DFT results

| compound | space group | theory | result |
|---|---|---|---|
| Pb6BeI14 | R3 | r²SCAN+rVV10 | unit-cell volume (hexagonal axes) 2671 Å³; number of atoms in the cell 63; volume per atom 42.39 Å³ |
| MgCdSnGeO6 | R3 | r²SCAN | volume of the unit cell (hexagonal axes) 328.9 Å³; number of atoms in the cell 30; volume per atom 10.96 Å³ |
| TaSiCSn | Pmm2 | PET-OMat-S (machine-learned potential) | volume of the conventional unit cell (4 atoms) 68.37 Å³ |
| Ta5Nb4Ir | P4/mmm | r²SCAN | unit cell volume 176.0 Å³; number of formula units Z 1 |
| Ca5SiAs2 | Ama2 | r²SCAN | unit cell volume 865.0 Å³; number of formula units Z 4 |
| CuAu-ordered InGaP2 | P-4m2 | GGA-PBE | unit-cell volume 94.15 Å³; number of formula units Z 1 |
| Cd2Si2As3P | C2 | r²SCAN | unit cell volume 371.0 Å³; number of atoms in the cell 16; volume per atom 23.19 Å³ |
| Hf2N2Te | Immm | r²SCAN | volume of the conventional unit cell 189.9 Å³; number of formula units Z 2 |
| CsRbMg2Bi2 | P4mm | r²SCAN+rVV10 | volume of the conventional unit cell (6 atoms) 221.0 Å³; volume per atom 36.83 Å³ |
| Ca7Mn3F20 | P2/m | r²SCAN+U | volume of the unit cell (30 atoms) 385.2 Å³ |
| Sr5GeP2 | P63/mmc | r²SCAN | unit cell volume 547.2 Å³; number of atoms in the cell 16 |
| Pb4SbAsBr2 | I-4m2 | AM05 | cell volume V (Z = 2) 510.2 Å³; volume per atom 31.89 Å³ |